Simulation summary

Within PBEsol, chalcopyrite magnesium silicon arsenide is found to have an elastic constant C33 of 67.96 GPa, an elastic constant C44 of 40.96 GPa, a Poisson's ratio (Hill average) of 0.311, a longitudinal speed of sound in a polycrystal of 5.238 km/s, a transverse speed of sound in a polycrystal of 2.742 km/s and an elastic Debye temperature of 319.3 K.
Ga3Al4 (space group Immm) was studied in r²SCAN, where its electrons per atom (filled shells, Ga 4s) equals 1.2, its band centre from the Fermi level (filled shells, Ga 4s) equals -5.68 eV, its electrons per atom (filled shells, Ga 4p) equals 2.0, its band centre from the Fermi level (filled shells, Ga 4p) equals -4.54 eV, its electrons per atom (filled shells, Al 3p) equals 1.9 and its band centre from the Fermi level (filled shells, Al 3p) equals -4.79 eV.
PtPb2 (space group Fm-3m) (on the lattice of PtIn2) was studied in HSE06 (remark: without LO-TO splitting), where its highest zone-center phonon frequency equals 145 cm-1.
Within r²SCAN, AgMgF4 (space group P21/c) is found to have an elastic constant (C11) of 122 GPa, an elastic constant (C12) of 82.7 GPa, an elastic constant (C13) of 60.3 GPa, an elastic constant (C22) of 121 GPa, an elastic constant (C23) of 67.5 GPa and an elastic constant (C33) of 131 GPa.
Within r2SCAN+DMFT at 600 K with no U on the anions, paramagnetic, from the conductivity under 0.5 eV, Ga2Ti7O6 (space group C2/m) is found to have a plasma energy of the conductivity under 0.5 eV by DMFT of 2.77 eV.
Within HSE06, YZrZn<sub>4</sub> (space group F-43m, #216) is found to have a density of states within about 0.2 eV of the Fermi level of 0.961 states/eV per atom.
Within r²SCAN, Cu2ZnSiSe4 (space group Pmn21) is found to have a Frohlich binding (hole) of 14 meV and a Frohlich binding (electron) of 6 meV.
Within r2SCAN+U+rVV10, Tl3CoCl5 (space group I4/mcm) is found to have a band centre from the valence band top (filled shells, Cl 3p) of -2.21 eV.
Within r²SCAN, CaLaGa (space group Cmcm, #63) is found to have a formation energy of -0.5 eV/atom.
CsRbSnTeS<sub>2</sub> (space group C2/m, #12) was studied in r2SCAN+rVV10, where its mean on site force constant (Cs) equals 24 N/m, its mean on site force constant (Rb) equals 26 N/m, its mean on site force constant (Sn) equals 215 N/m, its mean on site force constant (Te) equals 75 N/m and its mean on site force constant (S) equals 98 N/m.
Zn<sub>3</sub>Te<sub>2</sub>Se (space group Cc, #9) (at 300 K) was studied in r2SCAN+rVV10, where its lattice thermal conductivity equals 11 W/(m K), its isotopically pure lattice thermal conductivity equals 11 W/(m K), its lattice thermal conductivity in 100 nm grains equals 4.8 W/(m K), its lattice thermal diffusivity equals 7.1 mm²/s, its isochoric heat capacity equals 1.52 MJ/(m³ K) and its heat capacity weighted anharmonic linewidth percent of frequency equals 0.94.
LaVN<sub>3</sub> (space group P1, #1) was studied in r²SCAN, where its mean electron effective mass equals 1.90 m_e.